First-principles data

V6Rh12Zn (space group R-3) was studied in DFT (r2SCAN), where its Fermi-level DOS projected onto V 3d orbitals (per eV per V atom) equals 1.24, its Fermi-level DOS projected onto Rh 4d orbitals (per eV per Rh atom) equals 0.54 and its Fermi-level DOS projected onto Zn 3d orbitals (per eV per Zn atom) equals 0.020.
ordered Si0.5Ge0.5 (space group Imm2) was studied in GFN1-xTB (tight binding), where its lowest optical-branch frequency at the BZ center (negative for an imaginary mode) equals 81.94 cm⁻¹.
Within DFT (r2SCAN), Ba2MgPt3Ga4 (space group P-4m2) is found to have a ⟨q_Bader⟩(Ba) of 1.26 e, a ⟨q_Bader⟩(Mg) of 1.45 e, a ⟨q_Bader⟩(Pt) of -1.37 e and a ⟨q_Bader⟩(Ga) of 0.04 e.
PbSi5CGe5 (space group P3m1) was studied in rSCAN (remark: doubtful: it includes the strain energy of another functional's geometry), where its formation energy per atom equals 0.33 eV per atom.
Within r2SCAN+rVV10, C8H18N4O4 (space group P21/c) is found to have a C–H nearest-neighbor distance of 1.09 Å, an O–N nearest-neighbor distance of 1.23 Å, a shortest N–N distance of 1.31 Å and a C–N nearest-neighbor distance of 1.48 Å.
LaCu2Al4Si (space group P4/nmm) was studied in DFT (r2SCAN), where its real part of the relative permittivity at 633 nm equals 3.9 and its imaginary part of the dielectric function at 633 nm equals 20.
Tl2CuF4 (space group I4/mmm) was studied in hybrid DFT (HSE06), where its calculated lowest direct bandgap equals 4.13 eV and its calculated band gap with SOC equals 3.56 eV.
Within r2SCAN+rVV10, C30H46 (space group P-1) is found to have a CBM effective mass of 14.00 m₀.
In4Sb3 (space group R-3m) was studied in rev-vdW-DF2, where its theoretical density equals 6.81 g/cm^3 and its density of states at the Fermi level equals 0.54 per eV per atom.
Within r2SCAN+D3(BJ), a neutral I vacancy (2-fold site) in AlBrI2 (space group Cm) (36-atom cell) is found to have an average outward relaxation of the first-neighbor shell around the defect of 1.128 Å and a maximum displacement of a host atom from its unrelaxed position of 1.137 Å.
Within DFT (r2SCAN), RbCdAs (space group P4/nmm) is found to have a harmonic mean of the directional hole effective masses of 0.459 m₀.
LiGaUBr6 (space group P-31c) was studied in r2SCAN+U, where its hull distance equals 99 meV/atom and its theoretical density equals 4.46 g/cm^3.
YZn4 (space group I4/mmm) was studied in DFT (r2SCAN), where its real part of the relative permittivity at 633 nm equals -9.2 and its imaginary part of the dielectric function at 633 nm equals 27.
Within DFT (r2SCAN), CsBaSr2Ge4 (space group Cmm2) is found to have a volume per atom of 35.6 Å³/atom.
CsYFeS3 (space group P21/m) was studied in r2SCAN+rVV10, where its electron effective mass for density of states calculations equals 9.4 m₀, its effective conduction band density of states (300 K) equals 7.2e+20 cm^-3, its CB1–CB2 separation within the CBM spin channel equals 0.23 eV, its hole eff. mass equals 13 m₀, its mdh* equals 8.7 m₀ and its VB effective density of states at 300 K equals 6.5e+20 cm^-3.
Zn4HgSeTe4 (space group I-4) was studied in Stillinger-Weber (force field), where its volume per atom equals 28.1 Å³/atom.
A substitutional Si impurity at the Al site in aluminium sulphide (Al2S3) (space group I41/amd) (site 8c at 0 0 0) was studied in r2SCAN with HSE06 band edges (remark: further charges may be stable), where its unpaired electron count at charge +1 equals 0.00 and its unpaired electron count at charge 0 equals 1.
Within DFT (r2SCAN), Na hopping between interstitial positions in yttrium trifluoride (YF3) (space group Pnma) (orthorhombic, charge state +1) is found to have a migration energy along [0 1 0] of 1.22 eV and an activation barrier for 3D migration (upper bound) of 1.84 eV.
Within DFT (r2SCAN), Cs2Ru(NO)(C2O4)Cl3 (space group P-1) is found to have a calculated energy gap of 2.15 eV.
Ni2CoFe3(PO4)6 (space group R3) was studied in r2SCAN+U, where its volume per atom equals 11.9 Å³/atom.
Within hybrid DFT (HSE06), Pt3Ni2Al (space group Cmmm) (remark: doubtful) is found to have a formation energy per atom of -0.71 eV per atom.
Within DFT (r2SCAN), Sr2YAg5S6 (space group C2/m) is found to have a volume per atom of 22.1 Å³/atom.
Pbam PbZrO3(001) on Fm-3m SnF3(100) was studied in r2SCAN+rVV10 with HSE06 band edges, where its hole barrier from the film into the substrate equals 0.136 eV and its electron barrier from the substrate into the film equals -0.301 eV.
ZnPtF6 (space group P-31c) was studied in DFT (r2SCAN), where its Vzz(Zn) equals -1.41 ×10²¹ V/m², its quadrupole asymmetry parameter for zinc equals 0.00, its magnitude of the Zn quadrupole coupling constant equals 4.17 MHz, its max. NQR freq. (Zn) equals 1.25 MHz, its Vzz(F) equals 22.6 ×10²¹ V/m² and its quadrupole asymmetry parameter for fluorine equals 0.21.
CoZnPF (space group Cmc21) was studied in r2SCAN+rVV10, where its formation energy per atom equals -1.12 eV per atom.
Within DFT (r2SCAN), La2TiIr4Si3 (space group P-4m2) is found to have a ⟨q_Bader⟩(La) of 1.57 e, a ⟨q_Bader⟩(Ti) of 1.39 e, a ⟨q_Bader⟩(Ir) of -1.63 e and a ⟨q_Bader⟩(Si) of 0.67 e.
SnNb5Se8 (space group C2/m) was studied in DFT (r2SCAN), where its λ at the reflectance dip equals 450 nm and its minimum reflectance of the dip equals 35 %.
MgCr3VS8 (space group R3m) was studied in DFT (r2SCAN), where its Cr magnetic moment equals 2.68 μ_B and its V magnetic moment equals 0.69 μ_B.
Ca2ScHfAs4 (space group P2/m) was studied in DFT (r2SCAN), where its reflectance at a wavelength of 450 nm equals 30 %, its reflectance at a wavelength of 550 nm equals 38 %, its reflectance at a wavelength of 633 nm equals 38 % and its reflectance at a wavelength of 650 nm equals 38 %.
Within DD-RSH-CAM, a substitutional Sn impurity at the S site in 2H-tungsten disulphide is found to have a (0/+1) level relative to the valence band maximum of 0.06 eV, a (0/+1) level's depth below the conduction band minimum of 1.56 eV, a (-1/0) level relative to the valence band maximum of 0.72 eV, a (-1/0) level's depth below the conduction band minimum of 0.90 eV, a (-2/-1) level relative to the valence band maximum of 1.22 eV and a (-2/-1) level's depth below the conduction band minimum of 0.40 eV.
W2CoPt9 (space group P4/mmm) was studied in DFT (r2SCAN), where its calculated energy gap equals 0.00 eV.
Ca4Al3CrSiBO14 (space group P1) was studied in r2SCAN+U, where its calculated lowest direct bandgap equals 2.30 eV.